Simulation summary

Crystal & Space group & Case & Method & Remark & Result \\
\hline
geikielite (magnesium metatitanate) & - & Pm(Mg) center, under the most favorable growth conditions for the defect & r²SCAN with HSE06 band edges & further charges may be stable & defect formation energy at mid-gap -0.21 eV \\
TlIn4Cl2Br3 & C2/m, no. 12 & - & optB88-vdW & doubtful & me* 0.30 mₑ \\
Ac2PaN4 & Pbam, no. 55 & - & HSE06 hybrid DFT & - & calculated minimum direct band gap 0.45 eV \\
Ba2Sc2(B2O5)(BO3)2 & P21/c, no. 14 & - & HSE06 hybrid DFT & - & calculated minimum direct band gap 6.07 eV \\